Calculated properties

Y6BiSb5 (yttrium bismuth antimonide) (C2/m) by hybrid DFT (HSE06) → calculated band-gap energy (incl. SOC) 0.00 eV
ordered Sr1.5Ca0.5Sb (Immm) by r²SCAN+rVV10 → calculated band-gap energy (incl. SOC) 0.00 eV
ZnFeSnO4 (zinc iron tin oxide) (Imma) by DFT (r2SCAN) → calculated band-gap energy (incl. SOC) 0.00 eV
Sr8AuN2 (strontium gold nitride) (C2/m) by r²SCAN+rVV10 → calculated band-gap energy (incl. SOC) 0.00 eV